DFT results

1. monoclinic Li₁₆Ta₁₅NbO₄₈ (lithium tantalum niobium oxide) in Cm: r2SCANh total magnetic moment 0.00 μB/formula unit
2. tetragonal Fe-Ru-Cd compound Fe₂RuCd₃ in P4/mmm: AM05 (remark: another spin order may be lower) total spin moment per formula unit 5.74 μB
3. rhombohedral Bi₂SnSe₄ (bismuth tin selenide) in R3̄m: r2SCAN+rVV10 magnetic moment 0.00 μB per formula unit
4. cubic Y₂ZnO₄ (yttrium zinc oxide) in Fd3̄m: r²SCAN net moment 0.00 μB per formula unit
5. TaNb5BiTe in Pmm2: r²SCAN magnetic moment 0.00 μB/formula unit
6. wurtzite-stannite Cu₂HgSiS₄: r2SCAN+rVV10 total spin moment 0.00 μB/formula unit
7. tetragonal Mn₇SiO₁₂ in P4₂/nmc: r2SCAN+U magnetic moment 29.0 μB/formula unit
8. monoclinic Ba-Au-In compound Ba₈Au₂In in C2/m: r²SCAN total magnetic moment 0.01 μB/formula unit
9. orthorhombic Sc₂Pt₃Si₂ (scandium platinum silicide) in Pbam: revTPSS magnetic moment 0.00 μB/formula unit
10. orthorhombic LiGe (lithium germanide) in Cmcm: r²SCAN net magnetic moment 0.00 μB per formula unit
11. cubic Hf-Mn-Co compound Hf₄MnCo₃ in Im3̄m: r2SCAN+rVV10 net moment per formula unit 2.3 μB
12. orthorhombic RbGdZnO₃ (rubidium gadolinium zinc oxide) in Cmcm: r²SCAN magnetic moment 0.00 μB per formula unit
13. monoclinic Fe-Co-Pd compound FeCo₃Pd₃ in Cm: GGA-PBEsol (remark: another spin order may be lower) magnetic moment 9.10 μB/formula unit
14. La6Al16Sn16Sb21 in P-3m1: r²SCAN total magnetic moment 0.00 μB per formula unit
15. trigonal Pd-Ni compound PdNi₂ in P3̄m1: WC total magnetic moment 1.66 μB per formula unit
16. tetragonal CaPr₂Te₄ (calcium praseodymium telluride) in I4̄2d: r2SCAN+rVV10 (remark: 4f moments left out) magnetic moment 0.00 μB/formula unit
17. trigonal VNiSb₂ (vanadium nickel antimonide) in P3̄m1: r2SCAN+rVV10 total magnetic moment per formula unit 0.00 μB
18. monoclinic V₄I₅Br₃ in Cm: r2SCAN+D3(BJ) (remark: not the ground state) net moment 12.0 μB per formula unit
19. orthorhombic AgTaS₃ (silver tantalum sulfide) in Pnma: r²SCAN total spin moment 0.00 μB per formula unit
20. tetragonal Ir-Cu-Ni compound IrCu₂Ni in I4/mmm: GGA-PBEsol (remark: another spin order may be lower) magnetic moment 0.78 μB/formula unit
21. Cs2CrCl5·4H2O in C2/c: r2SCAN+U net moment 3.0 μB/formula unit
22. monoclinic Pt-Ni-In compound Pt₁₁Ni₂In₉ in C2/m: GGA-PBE net magnetic moment 0.00 μB/formula unit
23. beta1-K₂ThF₆: HSE total magnetic moment 0.00 μB/formula unit
24. monoclinic Cu₂Fe₂Ge₄O₁₃ in P2₁/m: r2SCAN+U total magnetic moment 0.00 μB per formula unit